According to PBE+D3(BJ), TaMo3S8 (P-6m2) (+3% biaxial strain in the (0001) plane) has a cell parameter a of 3.283 Å, a c lattice constant of 23.83 Å, a crystallographic density Dx of 5.415 g cm⁻³, an average nearest-neighbor distance ⟨dNN⟩ of 2.439 Å, a shortest Mo nearest-neighbour distance of 2.430 Å and a maximum distance from Mo to its first-shell neighbors of 2.432 Å.